{"formula": "tetragonal La₂MnAgC (lanthanum manganese silver carbide)", "sg": "#123", "xc": "r2SCAN+SOC", "orbital magnetic moment of silver with spins along c [μ_B]": -0.006, "orbital magnetic moment of silver with spins along the a axis [μ_B]": -0.002}
{"formula": "tetragonal CdZnTe₂ (cadmium zinc telluride)", "sg": "#122", "xc": "DFT-HSE06", "largest principal value of the lattice thermal conductivity tensor at 300 K (HSE06, phonon BTE) [W m-1 K-1]": 6.07}
{"formula": "monoclinic silver tellurite (Ag₂TeO₃)", "sg": "#12", "xc": "r2SCAN+rVV10", "single-layer ionization energy (IE) [eV]": 5.18, "electron affinity (EA) of a single layer [eV]": 3.02, "monolayer thickness t (top to bottom atomic plane) [angstrom]": 5.23, "interlayer distance in the bulk crystal [angstrom]": 8.04, "shortest interlayer contact [angstrom]": 3.07}
{"formula": "tetragonal MgF₂ (100)/orthorhombic perovskite BaTiO₃ (100) interface", "xc": "r2SCAN+rVV10", "ideal work of separation [J/m²]": 0.65, "shortest interfacial contact distance [angstrom]": 1.96, "interfacial dipole energy [eV]": 0.64}
{"formula": "Zr5Al3C", "sg": "P63/mcm", "xc": "DFT-r2SCAN", "300 K resistivity of 8-nm-wide square nanowires from r2SCAN, corrected for spin-orbit interaction where applicable [uOhm cm]": 52.2, "electron transport relaxation time τtr at 300 K (Drude model, r2SCAN, incl. any SOC correction) [fs]": 3.9, "phonon contribution to the resistivity at 77 K from Ziman's formula with the r2SCAN functional and any spin-orbit coupling (SOC) correction [uOhm cm]": 21.26, "Drude plasma energy at the r2SCAN level, with any correction for the spin-orbit interaction [eV]": 3.49, "temperature coefficient of the phonon-limited resistivity at 300 K [% per K]": 0.351, "ratio of worst-direction to best-direction resistivity in r2SCAN, after any SOC correction": 5.69}
{"formula": "BaAl2S4", "sg": "Cccm", "case": "at 600 K", "xc": "r2SCAN+rVV10", "phonon thermal conductivity in the a direction inside one 100 nm grain [W m-1 K-1]": 3.9, "phonon thermal conductivity in the b direction inside one 100 nm grain [W m-1 K-1]": 1.2, "lattice contribution to the thermal conductivity along c within one grain of size 100 nm [W m-1 K-1]": 1.0}
{"formula": "orthorhombic Ba₂MgAs₂ (barium magnesium arsenide)", "sg": "#36", "xc": "DFT-HSE06", "calculated VBM–CBM gap [eV]": 1.5}
{"formula": "Ca4Pt3Ag", "sg": "Pmm2", "xc": "DFT-r2SCAN", "σ_abs/V for a small spherical nanoparticle in water at λ = 400–700 nm [μm²/μm³]": 19, "σ_abs/V for a small spherical nanoparticle in water at λ = 700–1350 nm [μm²/μm³]": 5.7}
{"formula": "rhombohedral La₂YAlO₆ (lanthanum yttrium aluminum oxide)", "sg": "#148", "xc": "DFT-r2SCAN", "remark": "doubtful: two programs disagree under PBEsol", "electron effective mass [m0]": 2.97}
{"formula": "two-layer Sr₂CuO₂I₂", "xc": "r2SCAN+rVV10", "remark": "this method failed a lab check: normal stiffness", "kn [GPa/nm]": 33.2}
{"formula": "rhombohedral CaRh₄O₈ (calcium rhodium oxide)", "sg": "#166", "xc": "DFT-r2SCAN", "shear elastic modulus [GPa]": 54.0, "Young's modulus [GPa]": 136, "Poisson's ratio": 0.26, "theoretical density [g/cm³]": 5.63, "K [GPa]": 72.1, "Ranganathan–Ostoja-Starzewski anisotropy index": 3.2}
{"formula": "KReF6", "sg": "R-3m", "xc": "r2SCAN shifted to the HSE06 gap", "calculated offset of the absorption onset above the band gap [eV]": 0.17, "direct optical absorption onset E_onset at 10 μm⁻¹ [eV]": 6.23, "direct absorption coefficient at 589 nm [per μm]": 3.5, "theoretical maximum power conversion efficiency of a 0.5 μm thick solar cell from direct absorption [%]": 7.1}